First-principles data

When LaRuSn (C2/m) is calculated with r2SCAN meta-GGA, the unit cell volume is 289.7 Å³ and the number of atoms in the cell is 12.

When Cl₂F₅Hg₂Rb₃ (I4/mmm) is calculated with r2SCAN meta-GGA, the volume of the conventional unit cell is 527.0 Å³ and the number of formula units Z is 2.

We ran r2SCAN meta-GGA on Se₈Sn₃Ti (R-3m) and found that its unit cell volume (hexagonal axes) is 948.2 Å³ and its number of formula units Z is 3.

When CrO₂ (C2/m) is calculated with r²SCAN+U, the unit-cell volume is 180.2 Å³ and the number of formula units Z is 6.

We ran r²SCAN+U on Ge₂MnO₆ (P4₂/mnm) and found that its volume of the conventional unit cell (Z = 2) is 167.6 Å³.

When Pd5Zn2In2 (P4/mmm) is calculated with r2SCAN meta-GGA, the unit cell volume is 281.2 Å³, the number of formula units Z is 2 and the volume per atom is 15.62 Å³.

When O₂PdRu (R-3m) is calculated with r²SCAN+rVV10, the cell volume (hexagonal axes) is 136.0 Å³ and the number of atoms in the cell is 12.

We ran HSE06 hybrid DFT on Ag₄O₇V₂ (Pbca) (remark: it relaxed far from the starting structure) and found that its unit-cell volume is 3307 Å³ and its number of formula units Z is 16.

We ran SevenNet-l3i5 (machine-learned potential) on Fe₄MnV (P-6m2) and found that its cell volume is 138.7 Å³ and its number of atoms in the cell is 12.

We ran DFT-LDA on ZnCd3As4P4 (P1) and found that its unit-cell volume is 260.0 Å³ and its number of formula units Z is 1.

We ran DFT-LDA on TiAu2 (I4/mmm) and found that its cell volume is 96.47 Å³ and its number of formula units Z is 2.

When K₂S (Fm-3m) is calculated with r²SCAN+rVV10, the cell volume V is 398.4 Å³ and the number of formula units Z is 4.